Computed values

[r2SCAN meta-GGA] ScMo2AlC2 (space group P63/mmc): L* = 71, color coordinate a* = 1, colour coordinate b* = 2, C*_ab = 3
[r2SCAN meta-GGA] YTi2Pt9 (space group P4/mmm, #123): L* = 83, color coordinate a* = -2, colour coordinate b* = -1, C*_ab = 3
[r2SCAN meta-GGA] Ti3Fe2Be (space group P4/mmm, #123): L* = 80, color coordinate a* = 0.00, colour coordinate b* = 1, C*_ab = 1
[r2SCAN+rVV10] Ba2SrSb2 (space group P4/mbm): L* = 66, color coordinate a* = 0.00, colour coordinate b* = -4, C*_ab = 4
[r2SCAN meta-GGA] NbRuPd2 (space group Pmma): L* = 84, color coordinate a* = 0.00, colour coordinate b* = 1, C*_ab = 1
[r2SCAN meta-GGA] La5TaN6 (space group C2/m, #12): L* = 54, color coordinate a* = -1, colour coordinate b* = -6, C*_ab = 6
[r2SCAN meta-GGA] YPt4Sn12 (space group Im-3, #204): L* = 82, color coordinate a* = -4, colour coordinate b* = 0.00, C*_ab = 4
[r2SCAN meta-GGA] Ba2Sn3 (space group Cmce, #64): L* = 78, color coordinate a* = 2, colour coordinate b* = -4, C*_ab = 4
[r2SCAN meta-GGA] MgNi6In5 (space group Immm): L* = 70, color coordinate a* = -6, C*_ab = 9
[r2SCAN meta-GGA] HfPdAgIn (space group F-43m): L* = 70, color coordinate a* = 7, colour coordinate b* = 5, C*_ab = 9
[r2SCAN meta-GGA] ScPtGaGe (space group Cmc2_1, #36): L* = 77, color coordinate a* = 1, colour coordinate b* = 0.00, C*_ab = 1
[r2SCAN meta-GGA] Fe2RhPd3 (space group Cmmm): L* = 85, color coordinate a* = 0.00, colour coordinate b* = 1, C*_ab = 1
[r2SCAN meta-GGA] CaMg4Pt2 (space group P4_2/mnm, #136): L* = 86, color coordinate a* = -3, colour coordinate b* = 7, C*_ab = 8
[r2SCAN meta-GGA] Y3Pt4Al2 (space group C2/m): L* = 75, color coordinate a* = 7, colour coordinate b* = 4, C*_ab = 8
[r2SCAN meta-GGA] ScHf4N4 (space group I4/m, #87): L* = 84, color coordinate a* = -3, colour coordinate b* = 5, C*_ab = 6
[r2SCAN meta-GGA] Ti4CrIr3 (space group P4/mmm): L* = 77, color coordinate a* = -1, colour coordinate b* = 0.00, C*_ab = 1
[r2SCAN meta-GGA] Sc2ZnAl2 (space group P4/mbm, #127): L* = 79, color coordinate a* = 0.00, colour coordinate b* = -1, C*_ab = 1
[r2SCAN meta-GGA] CaNi5Si2 (space group Immm, #71): L* = 82, color coordinate a* = 1, colour coordinate b* = 6, C*_ab = 6
[r2SCAN meta-GGA] NiPtSb (space group P21/m): L* = 76, color coordinate a* = 2, colour coordinate b* = 3, C*_ab = 3
[r2SCAN meta-GGA] Y2PdZn2 (space group C2/m, #12): L* = 82, color coordinate a* = 1, colour coordinate b* = 12, C*_ab = 12
[r2SCAN meta-GGA] Y2NiGe6 (space group Amm2, #38): L* = 81, color coordinate a* = 0.00, colour coordinate b* = 2, C*_ab = 2
[r2SCAN meta-GGA] Ti4Ru3Cu (space group Pmmm): L* = 78, color coordinate a* = 0.00, colour coordinate b* = -3, C*_ab = 3
[r2SCAN meta-GGA] Ca2LuSe3 (space group P-3m1, #164): L* = 31, color coordinate a* = 1, colour coordinate b* = -18, C*_ab = 18
[r2SCAN meta-GGA] Th2MgRuTl (space group P21/m): L* = 81, color coordinate a* = -1, colour coordinate b* = 3, C*_ab = 3